We ran DFT (PBE) on TiSeN2S [I-4m2] and found that its conventional cell volume is 147.8 Å³, its number of atoms in the cell is 10 and its volume per atom is 14.78 Å³.
We ran r2SCAN meta-GGA on Ga4Ba [I4/mmm] and found that its conventional cell volume is 224.1 Å³, its number of atoms in the cell is 10 and its volume per atom is 22.41 Å³.
When YSbTeSe [R3m] is calculated with SevenNet-l3i5 (machine-learned potential), the conventional cell volume (hexagonal axes) is 353.4 Å³, the number of atoms in the cell is 12 and the volume per atom is 29.45 Å³.
We ran SCC-DFTB (tight binding) on bct Si [I4/mmm] and found that its conventional cell volume (8 atoms) is 172.7 Å³ and its volume per atom is 21.59 Å³.
When In3AsSe3 [R3m] is calculated with r2SCAN+rVV10, the conventional cell volume (hexagonal axes) is 598.5 Å³, the number of atoms in the cell is 21 and the volume per atom is 28.50 Å³.
When Yb4H4BrCl3 [I4mm] is calculated with HSE06 hybrid DFT, the conventional cell volume (Z = 2) is 450.0 Å³ and the volume per atom is 18.75 Å³.
We ran SevenNet-l3i5 (machine-learned potential) on NiPtS2 [Pmmm] and found that its conventional cell volume (4 atoms) is 69.86 Å³ and its volume per atom is 17.46 Å³.
We ran r2SCAN meta-GGA on TiTa3B8 [P6/mmm] and found that its conventional cell volume is 107.5 Å³, its number of formula units Z is 1 and its volume per atom is 8.960 Å³.
We ran r2SCAN meta-GGA on MgNaSbO4 [Pc] and found that its conventional cell volume is 184.8 Å³ and its number of atoms in the cell is 14.
We ran PBE+U on Sn2PbBaO6 [Pmm2] and found that its conventional cell volume is 148.6 Å³ and its number of atoms in the cell is 10.
We ran SevenNet-l3i5+D3(BJ) (machine-learned potential) on Ba2SrSi3O9 [R-3m] and found that its conventional cell volume (hexagonal axes, Z = 3) is 519.0 Å³.
When Cd5MgSe2Te4 [P3m1] is calculated with r2SCAN+D4, the conventional cell volume (Z = 1) is 388.9 Å³ and the volume per atom is 32.41 Å³.
When Zn3CuAgLa [Amm2] is calculated with SG4, the conventional cell volume (12 atoms) is 211.3 Å³.
We ran DFT-LDA on HfZrMoCu [F-43m] and found that its conventional cell volume is 268.0 Å³, its number of atoms in the cell is 16 and its volume per atom is 16.75 Å³.
We ran r2SCAN meta-GGA on PuMgBiO6 [P-31c] and found that its conventional cell volume (18 atoms) is 246.6 Å³ and its volume per atom is 13.70 Å³.
When Sn4SSe2Te [Pmmm] is calculated with DFT (PBEsol), the conventional cell volume is 213.9 Å³ and the number of formula units Z is 1.
When CuZn16Sn15Sb16As16 [P1] is calculated with r2SCAN+rVV10, the conventional cell volume (Z = 1) is 1761 Å³.
We ran PBE+U on Mn2DySrO5 [P4/nmm] and found that its conventional cell volume is 237.2 Å³ and its number of formula units Z is 2.
We ran PBE+D3(BJ) on trigonal Te and found that its conventional cell volume (3 atoms) is 95.23 Å³ and its volume per atom is 31.74 Å³.
When Ir2Zr2Ca13 [I4/mmm] is calculated with r2SCAN meta-GGA, the conventional cell volume is 1255 Å³ and the number of atoms in the cell is 34.
We ran r2SCAN meta-GGA on HgMg3Se4 [Cm] and found that its conventional cell volume (16 atoms) is 433.5 Å³.
We ran r2SCAN meta-GGA on Zr4Pt4PbGeSn2 [Cm] and found that its conventional cell volume is 512.0 Å³, its number of atoms in the cell is 24 and its volume per atom is 21.33 Å³.
We ran SevenNet-l3i5 (machine-learned potential) on Ag4AlGa3Se8 [C2] and found that its conventional cell volume (32 atoms) is 823.9 Å³.
When AlNiTiCo [Pmmm] is calculated with DFT (PBEsol), the conventional cell volume is 48.60 Å³ and the number of formula units Z is 1.
We ran DFT (PBEsol) on KO3Br [R3m] and found that its conventional cell volume (hexagonal axes, 15 atoms) is 249.7 Å³.
When MgPSe3 [R-3] is calculated with DFT-LDA, the conventional cell volume (hexagonal axes) is 672.2 Å³ and the number of formula units Z is 6.
We ran SevenNet-0 (machine-learned potential) on Co3Sc6AsP2 [C2] and found that its conventional cell volume is 408.6 Å³ and its number of formula units Z is 2.
When BaB2HfO6 [R-3] is calculated with r2SCAN meta-GGA, the conventional cell volume (hexagonal axes) is 390.5 Å³, the number of formula units Z is 3 and the volume per atom is 13.02 Å³.
When Hf5Si3N [Cmcm] is calculated with r2SCAN+rVV10, the conventional cell volume is 582.8 Å³ and the number of atoms in the cell is 36.
We ran DFT (PBEsol) on D0a Cu3Ti and found that its conventional cell volume (Z = 2) is 99.06 Å³ and its volume per atom is 12.38 Å³.
We ran r2SCAN+D3 on spinel CdFe2O4 [Fd-3m] and found that its conventional cell volume (Z = 8) is 656.3 Å³.
When VZr2C2N [I4/mmm] is calculated with HSE06 hybrid DFT, the conventional cell volume (Z = 2) is 140.1 Å³.